Calculated properties

As$_2$BaCa (P$\bar{6}$m2, No. 187) was studied in r²SCAN+rVV10, where its splitting of the top two valence bands equals 0.00 eV. NaB(OH)4 (P212121) was studied in r2SCAN meta-GGA, where its splitting of the top two valence bands equals 0.00 eV. Within r2SCAN meta-GGA, NaAl(SeO4)2 (C2/m) is found to have a splitting of the top two valence bands of 0.28 eV. O$_6$Pm$_2$U (Immm, No. 71) was studied in r2SCAN meta-GGA, where its splitting of the top two valence bands equals 0.31 eV.